Simulation summary

Formula & Space group & System & Theory & Remark & Result \\
\hline
Ra$_{2}$CuHgO$_{4}$ & P4/mmm & - & HSE06 & - & maximum absolute site-projected moment within Cu spheres 0.65 μ_B \\
Ti$_{3}$W & P2$_{1}$/m & (20-3) face, top layer Ti (out of Ti$_{3}$W), then Ti$_{2}$W (out of Ti$_{3}$W) and Ti$_{3}$W & r2SCAN & - & vertical relaxation of surface titanium (negative towards the centre of the slab) -0.20 Å \\
Li$_{2}$Pd(SO$_{4}$)$_{2}$ & P-1 & - & r2SCAN & - & effective electron mass at 11° to the a direction 9.0 mₑ; m$_{e}$* at 16° from the (010) plane normal 31 mₑ \\
gallium niobate (GaNbO$_{4}$) & C2/m & Nb$_{\mathrm{i}}$ defect & DD-RSH-CAM & - & transition level (+5/+4) above E$_{v}$ 3.02 eV; transition level (+5/+4) below E$_{c}$ 3.49 eV; transition level (+4/+3) above E$_{v}$ 3.49 eV; transition level (+4/+3) below E$_{c}$ 3.01 eV; triple donor level (+3/+2) above E$_{v}$ 4.78 eV; triple donor level (+3/+2) below E$_{c}$ 1.73 eV \\
Sr$_{2}$NiRh$_{3}$ & R-3m & - & r2SCAN & - & N(E$_{F}$) 0.84 per eV per atom \\
Li$_{2}$MnNpS$_{4}$ & P2/m & - & r2SCAN & - & minimum Mn–S interatomic distance 2.61 Å; minimum Li–S interatomic distance 2.63 Å; minimum Np–S interatomic distance 2.64 Å \\
ordered Zr$_{0.5}$Ti$_{0.5}$O$_{2}$ & P2/c & (011) face & r2SCAN & - & surface energy γ 0.73 J m⁻² \\
amorphous Sb34As22Se44 & - & - & r2SCAN+rVV10 & a learned potential made the glass & harmonic specific heat at 500 K 0.266 kJ/(kg K); harmonic specific heat at 600 K 0.267 kJ/(kg K) \\